{"compound": "InO", "space_group": "I4/mmm", "method": "HSE06 + spin-orbit coupling", "intrinsic σ/τ along the a axis at 900 K [×10¹⁸ per Ω m s]": 0.00014, "intrinsic σ/τ along c at 900 K [×10¹⁸ per Ω m s]": 0.00055}
{"compound": "RbBiGeS4", "space_group": "P2_1/c", "method": "r²SCAN+rVV10 shifted to the HSE06 gap", "refractive index in the long-wavelength limit": 2.49, "electronic dielectric constant": 6.22, "n(589 nm)": 2.69, "long-wavelength birefringence": 0.147, "birefringence (λ = 589 nm)": 0.207, "direct absorption edge (α = 1 μm⁻¹) [eV]": 2.90}
{"compound": "Hf2TiS5Se", "space_group": "Cm", "method": "RS-DDH", "calculated Eg [eV]": 1.07}
{"compound": "Ni5Pt6Sn", "space_group": "Immm", "system": "119Sn Mössbauer spectrum", "method": "DFT (r2SCAN)", "Sn Mössbauer isomer shift with respect to CaSnO3 or SnO2 [mm/s]": 1.23, "QS(Sn) [mm/s]": -0.32, "EFG Vzz (Sn) [×10²¹ V/m²]": 3.52, "asymmetry parameter of the electric field gradient at Sn": 0.80}